Task: estimate the r²SCAN result for orthorhombic Ti₄Pt₄Ge₃Si (Pmm2) (remark: without LO-TO splitting).
Answer: top optical phonon 341 cm⁻¹

Q: What does r2SCAN+rVV10 give for KLiThSe3 (Cmcm)?
A: The energy above hull is 2 meV/atom, the cohesive energy is 4.62 eV/atom, the density is 5.08 g/cm³ and the formation energy with spin-orbit coupling is -1.788 eV/atom.

Task: estimate the r²SCAN result for Zr6CuZn5 (Immm).
Answer: field gradient Vzz (Cu) 0.23 ×10²¹ V/m², field gradient's asymmetry (Cu) 0.44, quadrupole coupling size (Cu) 1.25 MHz and highest NQR line (Cu) 0.644 MHz

Task: estimate the r2SCAN + SOC result for electrons in CdSnAsP (I212121) (remark: The undoped crystal's own electrons and holes change the coefficient by 10 μV/K or more up to 10¹⁸ per cm³ at 900 K, and the second set's often at heavier doping and lower temperature too. Those values hang on the gap, and on giving electrons and holes the same relaxation time. r2SCAN usually makes a gap too narrow. HSE06 gives these bands a gap of 0.75 eV).
Answer: highest power factor over relaxation time (300 K) 0.73 ×10¹⁰ W/(m K² s), highest power factor over relaxation time (600 K) 2.1 ×10¹⁰ W/(m K² s) and highest power factor over relaxation time (900 K) 5.1 ×10¹⁰ W/(m K² s)

Q: What does GGA-PBEsol give for tetragonal VGaCo₂ (P4/mmm) (remark: without LO-TO splitting)?
A: The top optical phonon is 286 cm⁻¹.

Q: What does HSE give for the Os_Zr defect in glassy Zr₃₃.₃₃O₆₆.₆₇ (at.%) (mean over sites) (remark: this method missed its lab check; a learned potential made the glass)?
A: The vertical level above valence band (charge -1 to -2) is 4.73 eV, the vertical level below conduction band (charge -1 to -2) is 0.48 eV, the vertical level above valence band (charge -2 to -1) is 2.85 eV and the vertical level below conduction band (charge -2 to -1) is 2.36 eV.

Q: What does r²SCAN give for Mg14AgIn (P3m1)?
A: The density is 2.70 g/cm³, the energy above competing phases is 16 meV/atom, the cohesive energy is 1.87 eV/atom and the states at Fermi level is 0.31 per eV per atom.

Q: What does r2SCAN+rVV10 shifted to the HSE06 gap give for triclinic C₉H₉ClN₂O₂ (P1̄)?
A: The onset of direct absorption at 1 per μm is 3.47 eV, the calculated onset above band gap is 0.09 eV, the onset of direct absorption at 10 per μm is 3.47 eV, the direct absorption at 589 nm is 0.00 per μm and the efficiency of an ideal solar cell 0.5 μm thick by direct absorption is 1.4 %.